First-principles data

orthorhombic scandium(III) selenide (Sc₂Se₃) [No. 70], temperature: 300 by self-consistent phonons (a learned potential corrected by r2SCAN, on DFT's structure as the potential relaxed it when warm) => vibrational entropy at 300 K from SCPH with an r2SCAN-corrected machine-learning potential 168.0 J/(mol K), onset temperature of phonon stability (SCPH, ML potential corrected to r²SCAN) 0.0 K